Calculated properties

Calculations on Ca$_{2}$RuH$_{6}$ (space group Fm$\bar{3}$m, cubic) with r2SCAN+rVV10 yield a unit cell volume (Z = 4) of 366.1 Å³.